Ru<sub>2</sub>Ir<sub>9</sub>Co in #123 (at 4.5 GPa) was studied in PBEsol+DMFT, where its Sommerfeld coefficient equals 28.27 mJ/(mol K²).
Ti3AuAl2 in Cmmm was studied in r2SCAN, where its energy above the convex hull equals 0.0 meV/atom, its E<sub>coh</sub> per atom equals 4.61 eV atom⁻¹, its D(E<sub>F</sub>) equals 0.52 per eV per atom, its Sommerfeld parameter γ from the bare DOS at E<sub>F</sub> equals 7.38 mJ/(mol K²), its crystal density equals 6.68 g/cm3 and its formation energy with SOC equals -0.519 eV atom⁻¹.
Tl<sub>4</sub>Se<sub>2</sub>S in #63 was studied in r2SCAN+rVV10, where its energy above the convex hull equals 41 meV/atom, its E<sub>coh</sub> per atom equals 2.91 eV atom⁻¹, its D(E<sub>F</sub>) equals 0.05 per eV per atom, its Sommerfeld parameter γ from the bare DOS at E<sub>F</sub> equals 0.77 mJ/(mol K²), its crystal density equals 7.93 g/cm3 and its formation energy with SOC equals -0.295 eV atom⁻¹.
Within r2SCAN, RbSeF<sub>5</sub> in #62 is found to have a S<sub>vib</sub>(50 K) of 37.8 J/(mol K), a S<sub>vib</sub>(100 K) of 86.1 J/(mol K), a S<sub>vib</sub>(200 K) of 161.7 J/(mol K), a S<sub>vib</sub>(298 K) of 217.7 J/(mol K), a S<sub>vib</sub>(600 K) of 329.0 J/(mol K) and a S<sub>vib</sub>(1000 K) of 415.8 J/(mol K).
LuPd2Ge in Pnma was studied in r2SCAN, where its energy above the convex hull equals 0.0 meV/atom, its E<sub>coh</sub> per atom equals 5.01 eV atom⁻¹, its D(E<sub>F</sub>) equals 0.28 per eV per atom, its Sommerfeld parameter γ from the bare DOS at E<sub>F</sub> equals 2.64 mJ/(mol K²) and its crystal density equals 10.86 g/cm3.
PrZn<sub>2</sub> in #74 was studied in r2SCAN, where its C<sub>V</sub>,m at 50 K equals 35.4 J/(mol K), its C<sub>V</sub>,m at 100 K equals 59.7 J/(mol K), its C<sub>V</sub>,m at 200 K equals 70.5 J/(mol K), its C<sub>V</sub>,m at 298 K equals 72.9 J/(mol K), its C<sub>V</sub>,m at 600 K equals 74.4 J/(mol K) and its C<sub>V</sub>,m at 1000 K equals 74.7 J/(mol K).
La<sub>6</sub>Bi<sub>3</sub>Sb<sub>2</sub>Se in #12 was studied in r2SCAN+rVV10, where its energy above the convex hull equals 7 meV/atom, its E<sub>coh</sub> per atom equals 4.98 eV atom⁻¹, its D(E<sub>F</sub>) equals 0.23 per eV per atom, its Sommerfeld parameter γ from the bare DOS at E<sub>F</sub> equals 6.6 mJ/(mol K²), its crystal density equals 7.16 g/cm3 and its formation energy with SOC equals -1.532 eV atom⁻¹.
AgCu<sub>2</sub>F<sub>6</sub> in #12 was studied in r2SCAN, where its S<sub>vib</sub>(50 K) equals 23.4 J/(mol K), its S<sub>vib</sub>(100 K) equals 75.6 J/(mol K), its S<sub>vib</sub>(200 K) equals 172.8 J/(mol K), its S<sub>vib</sub>(298 K) equals 247.5 J/(mol K), its S<sub>vib</sub>(600 K) equals 393.3 J/(mol K) and its S<sub>vib</sub>(1000 K) equals 505.8 J/(mol K).